Ge3SiO8 in Immm by DFT (PBE) -> unit cell volume (24 atoms) 223.6 Å³
In2SnPb in I-42d by MACE-MPA-0 (machine-learned potential) -> unit cell volume 471.3 Å³, number of atoms in the cell 16
YGdO2F2 in C2/m by r2SCANh -> unit cell volume (Z = 4) 321.9 Å³
AlAg5 in P2/m by DFT (PBE) -> unit cell volume 104.6 Å³, number of formula units Z 1, volume per atom 17.44 Å³
NiFe47Ge16 in I4/mmm by DFT (r2SCAN) -> unit cell volume (Z = 2) 1572 Å³
ZnAs in Pbca by DFT (PBEsol) -> unit cell volume (Z = 8) 304.5 Å³, volume per atom 19.03 Å³
SiGeO4 in P-3m1 by rVV10 -> unit cell volume 126.1 Å³, number of formula units Z 2
CuReN2 in P63/mmc by DFT (r2SCAN) -> unit cell volume 85.44 Å³, number of formula units Z 2, volume per atom 10.68 Å³
MoNi7 in P-6m2 by DFT (r2SCAN) -> unit cell volume 88.05 Å³, number of formula units Z 1, volume per atom 11.01 Å³
AgIrCaBaN in Imma by PET-OMat-S (machine-learned potential) -> unit cell volume (Z = 4) 462.0 Å³
cobalt disulfide in Pa-3 by rev-vdW-DF2 -> unit cell volume (Z = 4) 164.5 Å³
TaHfK2O6 in P4/mmm by DFT (PBEsol) -> unit cell volume (Z = 1) 133.9 Å³
IrNbTaTi in F-43m by mBEEF -> unit cell volume 251.5 Å³, number of atoms in the cell 16
CuNiCo in I4mm by PET-OMat-S (machine-learned potential) -> unit cell volume (Z = 2) 66.86 Å³, volume per atom 11.14 Å³
Ba2CaAs2 in Ibam by DFT (PBEsol) -> unit cell volume (20 atoms) 695.5 Å³
Cd2Ti in P6/mmm by rMS-RPBEl -> unit cell volume (Z = 1) 59.70 Å³